According to DFT-r2SCAN, orthorhombic Ga2 Rh5 Sb1 in Pbam has a volume of 15 Å³/atom.